r2SCAN+rVV10 with HSE06 band edges run on HgZnTe2 (P-4m2, tetragonal), Zn-site vacancy, under the most favorable growth conditions for the defect (remark: further charges may be stable) finished: formation energy with Fermi level at valence band top (charge +3) = 1.98 eV, formation energy with Fermi level at valence band top (charge +2) = 1.66 eV, formation energy with Fermi level at valence band top (charge +1) = 1.60 eV, formation energy with Fermi level at valence band top (charge 0) = 1.27 eV, formation energy with Fermi level at valence band top (charge -2) = 1.53 eV
r2SCAN with HSE06 band edges run on LaZnSbO (P4/nmm, tetragonal), C-for-Sb substitution, under the most favorable growth conditions for the defect finished: formation energy with Fermi level at valence band top (charge 0) = 2.99 eV, formation energy with Fermi level at valence band top (charge -1) = 3.00 eV
r2SCAN with HSE06 band edges run on Zn2SeS (P3m1), S vacancy, in the growth that favours it most finished: formation energy with Fermi level at valence band top (charge +2) = -0.41 eV, formation energy with Fermi level at valence band top (charge +1) = 1.25 eV, formation energy with Fermi level at valence band top (charge 0) = 2.09 eV
r2SCAN+rVV10 with HSE06 band edges run on GaSe (gallium(II) selenide) (C2/m, monoclinic), Ga-site vacancy, 4i, frac. coords. 0.25 0 0.7, growth conditions minimizing the defect's E_form (remark: further charges may be stable) finished: formation energy with Fermi level at valence band top (charge +2) = 2.13 eV, formation energy with Fermi level at valence band top (charge +1) = 1.68 eV, formation energy with Fermi level at valence band top (charge 0) = 2.20 eV, formation energy with Fermi level at valence band top (charge -1) = 2.35 eV, formation energy with Fermi level at valence band top (charge -2) = 4.31 eV, formation energy with Fermi level at valence band top (charge -3) = 6.17 eV